First-principles data

MoSe2F (R-3m) by DFT-PBEsol -> conventional cell volume (hexagonal axes, 12 atoms) 218.9 Å³, volume per atom 18.24 Å³
Na2 O2 (P-62m, No. 189) by DFT (r2SCAN) -> unit cell volume (Z = 3) 144.5 Å³
Cu3 Ni1 S2 Se2 (Cmm2, No. 35) by optB88-vdW -> volume of the conventional unit cell 306.0 Å³, number of formula units Z 2
F5 Ta1 (I4/m, No. 87) by DFT (LDA) -> unit-cell volume (Z = 2) 149.7 Å³, volume per atom 12.48 Å³
Nb1 Ru1 S4 (P-1, No. 2) by r2SCAN+rVV10 -> cell volume V (Z = 12) 1236 Å³, volume per atom 17.16 Å³
Cu2 Ge1 S2 Te1 (Cm, No. 8) by hybrid DFT (HSE06) -> conventional cell volume 254.6 Å³, number of atoms in the cell 12
Co3 F5 O1 (P-1, No. 2) by r2SCAN+U -> volume of the conventional unit cell 202.5 Å³, number of formula units Z 2
Ti2Sn (P63/mmc) by SevenNet-l3i5 (machine-learned potential) -> unit cell volume 110.3 Å³, number of formula units Z 2
CuAu-ordered GaP$_{0.5}$As$_{0.5}$ by SevenNet-0 (machine-learned potential) -> cell volume 88.57 Å³, number of atoms in the cell 4
In1 N5 Sc4 (R-3m, No. 166) by PET-OMat-S (machine-learned potential) -> volume of the conventional unit cell (hexagonal axes) 354.7 Å³, number of formula units Z 3
Ba1 La2 O7 Ru1 (P2$_{1}$/c, No. 14) by DFT (r2SCAN) -> unit cell volume (44 atoms) 632.7 Å³
double perovskite Ba$_{2}$HoNbO$_{6}$ by DFT (r2SCAN) -> cell volume 600.8 Å³, number of formula units Z 4
Al1 O3 Sc1 (R-3c, No. 167) by rigid-ion Morse (force field) -> volume of the conventional unit cell (hexagonal axes, Z = 6) 295.2 Å³, volume per atom 9.841 Å³
NiS (Fm-3m) by revTPSS -> conventional cell volume 102.9 Å³, number of atoms in the cell 8
B2 TiCo (Pm-3m) by PBE0 -> volume of the unit cell (Z = 1) 27.48 Å³, volume per atom 13.74 Å³
cubic RbCdF$_{3}$ (Pm-3m, No. 221) by PBE+D3(BJ) -> unit cell volume (Z = 1) 89.34 Å³